## AgCl₂ [#58]
DFT-r2SCAN results
unit cell volume (6 atoms): 153.3 Å³

## Ta2WCN2 [Cm]
DFT-PBEsol results
unit cell volume (Z = 2): 126.6 Å³

## Mn₂N₈Ti₅ [#139]
DFT-r2SCAN results
unit cell volume (Z = 2): 294.0 Å³
volume per atom: 9.800 Å³

## wurtzite CdTe [#186]
HSE06+D3 results
unit cell volume (Z = 2): 134.0 Å³

## rocksalt PbTe [#225]
DFT-PBEsol results
unit cell volume: 267.4 Å³
number of formula units Z: 4

## AlAu₂Zr [#194]
DFT-PBEsol results
unit cell volume (8 atoms): 145.0 Å³

## kesterite Cu₂GeTe₄Zn
DFT-r2SCAN results
unit cell volume: 435.0 Å³
number of atoms in the cell: 16

## La₂PSe [#123]
DFT-PBEsol results
unit cell volume: 107.6 Å³
number of atoms in the cell: 4
volume per atom: 26.90 Å³

## AsKZn [#187]
DFT-r2SCAN results
unit cell volume (3 atoms): 79.17 Å³
volume per atom: 26.39 Å³

## Ca₂IrO₆Rh [#12]
DFT-r2SCAN results
unit cell volume (20 atoms): 224.2 Å³
volume per atom: 11.21 Å³

## GeO₈SiZr₂ [#65]
rigid-ion Morse (force field) results
unit cell volume: 258.8 Å³
number of formula units Z: 2

## ordered Sn₀.₅Si₀.₅C [#160]
DFT-PBEsol results
unit cell volume (hexagonal axes, 12 atoms): 156.6 Å³

## AgAuHgO₄ [#2]
DFT-r2SCAN results
unit cell volume (Z = 2): 183.4 Å³
volume per atom: 13.10 Å³

## GaN₃ScY [#44]
PET-OMAD-S+D3(BJ) (machine-learned potential) results
unit cell volume (Z = 2): 137.6 Å³
volume per atom: 11.47 Å³

## MoNbW₆ [#123]
DFT-PBEsol results
unit cell volume: 126.6 Å³
number of formula units Z: 1
volume per atom: 15.82 Å³

## O₉Te₂V₂ [#43]
DFT-r2SCAN results
unit cell volume: 1381 Å³
number of atoms in the cell: 104

## NbSe₄Zr [#119]
DFT-PBEsol results
unit cell volume: 271.9 Å³
number of atoms in the cell: 12
volume per atom: 22.66 Å³

## OSZn₂ [#59]
DFT-PBEsol results
unit cell volume (Z = 2): 107.0 Å³

## In₅P₃Sb₂ [#44]
PET-OMat-S (machine-learned potential) results
unit cell volume: 602.3 Å³
number of formula units Z: 2

## LaInCu2Te4 [P2/m]
DFT-PBEsol results
unit cell volume (8 atoms): 227.1 Å³
volume per atom: 28.39 Å³

## AuNi₃S [#221]
SOGGA results
unit cell volume (Z = 1): 66.80 Å³

## MnIr8 [I4/mmm]
PET-OMat-S (machine-learned potential) results
unit cell volume (18 atoms): 256.1 Å³

## MgCd4S2Te3 [R3m]
LDA+U results
unit cell volume (hexagonal axes, 30 atoms): 864.5 Å³

## Ti2VO4 [C2/c]
r2SCAN+U results
unit cell volume (28 atoms): 315.3 Å³
volume per atom: 11.26 Å³

## AsO2 [P21]
r2SCAN+rVV10 results
unit cell volume: 170.8 Å³
number of formula units Z: 4
volume per atom: 14.23 Å³

## AgRhSe2 [R3m]
DFT-PBEsol results
unit cell volume (hexagonal axes, Z = 3): 226.7 Å³
volume per atom: 18.89 Å³

## NSnSr [#129]
DFT-PBEsol results
unit cell volume: 123.7 Å³
number of formula units Z: 2
volume per atom: 20.62 Å³

## B₂FeInO₆ [#148]
r2SCAN+U results
unit cell volume (hexagonal axes, Z = 3): 292.2 Å³

## FeLa₃Sb [#99]
r2SCAN-L results
unit cell volume (5 atoms): 144.3 Å³

## Ag₄O₅W [#87]
DFT-PBEsol results
unit cell volume: 266.9 Å³
number of atoms in the cell: 20

## β-BiKSe₂
MS2 results
unit cell volume (hexagonal axes, Z = 3): 361.6 Å³

## AlBP₄Sc₂ [#8]
PET-OMat-S (machine-learned potential) results
unit cell volume: 308.6 Å³
number of formula units Z: 2
volume per atom: 19.29 Å³